Crystal	Symmetry	Theory	Remark	Result
Al1 Co2 Fe1	P4/mmm, tetragonal	GGA-PBEsol	-	unit-cell volume (Z = 1) 44.45 Å³; volume per atom 11.11 Å³
C1 In2 N2 O2	P6₃/mmc, hexagonal	BEEF-vdW	-	cell volume V (14 atoms) 183.3 Å³; volume per atom 13.09 Å³
O4 Sc1 Ta1	P2₁, monoclinic	MACE-MPA-0 (machine-learned potential)	-	volume of the conventional unit cell (12 atoms) 134.3 Å³
CaO2	Pa-3	r2SCAN+rVV10	-	volume of the conventional unit cell 156.8 Å³; number of formula units Z 4
Cu2 Sc1 Ti1	P4/mmm, tetragonal	r2SCAN meta-GGA	-	volume of the conventional unit cell (4 atoms) 62.68 Å³
Sr2Rh3AuBi4	P-4m2	r2SCAN+rVV10	-	volume of the unit cell (10 atoms) 246.5 Å³; volume per atom 24.65 Å³
ZnIn2SnO6	R3	MACE-MPA-0 (machine-learned potential)	-	volume of the unit cell (hexagonal axes, Z = 3) 375.2 Å³; volume per atom 12.51 Å³
Ca2 Cl2 Cu2 Eu1 O4	I4/mmm, tetragonal	r2SCAN+U	-	cell volume (22 atoms) 326.0 Å³
Na1 Sb1 Se1 Te1	P3m1, trigonal	PET-OMat-S (machine-learned potential)	doubtful: it relaxed to a cell whose proportions differ from the given one's by over 8%	unit-cell volume 149.6 Å³; number of formula units Z 1; volume per atom 37.39 Å³
B3 AlSb	-	GGA-PBEsol	-	unit cell volume 234.7 Å³; number of formula units Z 4; volume per atom 29.34 Å³
SrOs2B2	I4/mmm	r2SCAN meta-GGA	-	volume of the unit cell (Z = 2) 170.8 Å³
Ag1 Cu1 Ni1 Sn1	F4̄3m, cubic	DFT-LDA	-	unit cell volume 229.9 Å³; number of atoms in the cell 16; volume per atom 14.37 Å³
Al3 In1 Zn1	Cm, monoclinic	GGA-PBEsol	-	unit cell volume (Z = 2) 190.1 Å³; volume per atom 19.01 Å³
Cd2P2O7	C2/m	r2SCAN+D4	-	volume of the unit cell 272.1 Å³; number of atoms in the cell 22
Mg1 O4 Os1	Pnc2, orthorhombic	r2SCAN meta-GGA	-	conventional cell volume (12 atoms) 127.4 Å³
La1 Li2 O4 Tl1	I4̄2m, tetragonal	r2SCAN meta-GGA	-	conventional cell volume 207.4 Å³; number of atoms in the cell 16; volume per atom 12.96 Å³
As2 Zn3	Pnn2, orthorhombic	r2SCANh	-	unit cell volume (30 atoms) 582.0 Å³
Ga1 La1 O6 W1	P3̄1c, trigonal	r2SCAN meta-GGA	-	unit-cell volume 238.3 Å³; number of atoms in the cell 18
Na2 Rb2 Te4 Ti1	C222, orthorhombic	HSE06 hybrid DFT	-	cell volume 767.0 Å³; number of atoms in the cell 18; volume per atom 42.61 Å³
Cu1 S2 Zn1	P4̄m2, tetragonal	SevenNet-l3i5 (machine-learned potential)	-	cell volume (Z = 1) 75.49 Å³
F15 Hf2 Lu1 Zn2	C222, orthorhombic	PBE0	-	cell volume V 1410 Å³; number of formula units Z 4
C₉H₁₈N₄O₆	P1, triclinic	r2SCAN+rVV10	-	cell volume (37 atoms) 307.1 Å³
O6 Si2 Sn1 Zn1	C2/c, monoclinic	r2SCAN meta-GGA	-	volume of the conventional unit cell 531.8 Å³; number of atoms in the cell 40
Au3 Ba4 Ge1	Pmm2, orthorhombic	r2SCAN meta-GGA	-	unit cell volume (Z = 1) 269.3 Å³; volume per atom 33.66 Å³
Ga1 Mg3	Pm3̄m, cubic	DFT-LDA	-	unit cell volume (Z = 1) 77.08 Å³
Sr2Pd4ZnGe3	P-4m2	r2SCAN meta-GGA	-	cell volume V 196.9 Å³; number of formula units Z 1
Cd1 Hg3 S1 Te3	R3m, rhombohedral	r2SCAN+rVV10	-	volume of the conventional unit cell (hexagonal axes) 771.8 Å³; number of atoms in the cell 24
Co1 Fe1 H2 O4	Pm, monoclinic	r2SCAN+rVV10	-	volume of the unit cell (Z = 1) 60.56 Å³
Ba1 Ca1 O6 Zr2	P4/mmm, tetragonal	PET-MAD-S 1.6 (machine-learned potential)	-	unit-cell volume (10 atoms) 143.5 Å³
Co1 Ni4 Si10	Immm, orthorhombic	PET-OMat-S (machine-learned potential)	-	cell volume 394.3 Å³; number of formula units Z 2
Bi1 Br1 Sr2	R3̄m, rhombohedral	PET-OMat-S (machine-learned potential)	-	volume of the conventional unit cell (hexagonal axes) 467.0 Å³; number of atoms in the cell 12
Ga1 Zn4 Zr5	P4/mmm, tetragonal	GGA-PBEsol	-	unit-cell volume (Z = 1) 178.5 Å³